Computed values

| formula | space group | theory | result |
|---|---|---|---|
| Cd3Pt4Ag | I4/mmm | DFT (PBEsol) | cell volume 262.1 Å³; number of formula units Z 2 |
| Al3Ga2ScN6 | C2/m, No. 12 | MACE-MPA-0+D3(BJ) (machine-learned potential) | cell volume V (24 atoms) 220.6 Å³ |
| Au2ScCaGe2 | P-3m1, No. 164 | r2SCAN meta-GGA | unit cell volume 122.0 Å³; number of atoms in the cell 6; volume per atom 20.33 Å³ |
| Sc4BaTe6 | P2/m, No. 10 | r2SCAN meta-GGA | volume of the unit cell (11 atoms) 351.7 Å³; volume per atom 31.97 Å³ |
| AlGa2BiN4 | Ama2, No. 40 | MACE-MPA-0 (machine-learned potential) | unit cell volume 426.9 Å³; number of formula units Z 4 |
| AgNaH2O2 | C2, No. 5 | DFT (PBE) | unit-cell volume 139.1 Å³; number of atoms in the cell 12; volume per atom 11.59 Å³ |
| Mn6N | P-31m, No. 162 | r2SCAN meta-GGA | unit cell volume 68.62 Å³; number of formula units Z 1 |
| HfTe4 | P4/mcc | optB88-vdW | unit cell volume (Z = 2) 329.3 Å³; volume per atom 32.93 Å³ |
| Ga5Zn6Y3 | Immm, No. 71 | r2SCAN meta-GGA | unit cell volume 499.5 Å³; number of formula units Z 2 |
| η-MgZn2 | P63/mmc | DFT (PBEsol) | unit cell volume (12 atoms) 189.6 Å³ |
| BAlN2 | P-6m2 | rSCAN | cell volume 38.67 Å³; number of atoms in the cell 4 |
| K2TlCsS2 | Pmn21, No. 31 | optB88-vdW | volume of the unit cell (12 atoms) 389.9 Å³ |